Simulation summary

We ran r²SCAN on Au2 Y3 Zn3 (Cmcm) and found that its width of hyperbolic range is 0.00 eV and its mean interband ε2 from 800 to 2500 nm is 50.
We ran r²SCAN on B1 Pt6 Y2 (P3̄m1) and found that its width of hyperbolic range is 0.00 eV and its mean interband ε2 from 800 to 2500 nm is 25.
We ran r²SCAN on As1 Ca2 Pd4 Sn3 (P4̄m2) and found that its width of hyperbolic range is 0.00 eV and its mean interband ε2 from 800 to 2500 nm is 39.
We ran r²SCAN on Ag8 La1 Sn3 (P3m1) and found that its width of hyperbolic range is 0.00 eV and its mean interband ε2 from 800 to 2500 nm is 64.
When Cu7 La1 Zn5 (Imm2) is calculated with r²SCAN, the width of hyperbolic range is 0.00 eV and the mean interband ε2 from 800 to 2500 nm is 57.
When Ag1 Au2 Sb1 (Pmc2₁) is calculated with r²SCAN, the width of hyperbolic range is 0.00 eV and the mean interband ε2 from 800 to 2500 nm is 55.
We ran r²SCAN on Ag4 In1 Mg1 (C2/m) and found that its width of hyperbolic range is 0.00 eV and its mean interband ε2 from 800 to 2500 nm is 25.
When Au1 Ga1 Zn4 (Imma) is calculated with r²SCAN, the width of hyperbolic range is 0.00 eV and the mean interband ε2 from 800 to 2500 nm is 60.
When Sr2Au3Al4Si (P-4m2) is calculated with r²SCAN, the width of hyperbolic range is 0.00 eV and the mean interband ε2 from 800 to 2500 nm is 38.